{"compound": "Ni8IrS8", "space_group": "Fm-3m", "method": "r²SCAN", "E above hull [meV per atom]": 0.0, "cohesive energy of the solid [eV per atom]": 4.47, "N(EF) [per eV per atom]": 0.67, "band-structure Sommerfeld coefficient γ_band [mJ/(mol K²)]": 26.7, "theoretical density [g cm⁻³]": 6.15, "formation energy with SOC [eV per atom]": -0.468}
{"compound": "RuRh2Ga3", "space_group": "P4/mmm", "method": "r²SCAN", "E above hull [meV per atom]": 12, "cohesive energy of the solid [eV per atom]": 4.91, "N(EF) [per eV per atom]": 0.27, "band-structure Sommerfeld coefficient γ_band [mJ/(mol K²)]": 3.78, "theoretical density [g cm⁻³]": 10.59}
{"compound": "Eu2Pt3Si5", "space_group": "Ibam", "method": "r²SCAN", "E above hull [meV per atom]": 0.0, "cohesive energy of the solid [eV per atom]": 5.43, "N(EF) [per eV per atom]": 0.42, "band-structure Sommerfeld coefficient γ_band [mJ/(mol K²)]": 10.0, "theoretical density [g cm⁻³]": 9.73, "formation energy with SOC [eV per atom]": -0.953}
{"compound": "La6Rh3P", "space_group": "P21/m", "method": "r²SCAN", "E above hull [meV per atom]": 62, "cohesive energy of the solid [eV per atom]": 5.17, "N(EF) [per eV per atom]": 0.57, "band-structure Sommerfeld coefficient γ_band [mJ/(mol K²)]": 13.5, "theoretical density [g cm⁻³]": 6.75}